Computed values

Crystal; Space group; Functional; Result
MgFeO₃; R3̄, #148; r²SCAN+U; "elastic constant (C11) 310 GPa; elastic constant (C12) 132 GPa; elastic constant (C13) 91.1 GPa; elastic constant (C33) 258 GPa; elastic constant (C44) 79.5 GPa; elastic constant (C14) 9.6 GPa"
Mg14CoCrO16; Pmmm; r²SCAN+U; "quadrupole coupling size (Cr) 9.99 MHz; highest NQR line (Cr) 5.00 MHz"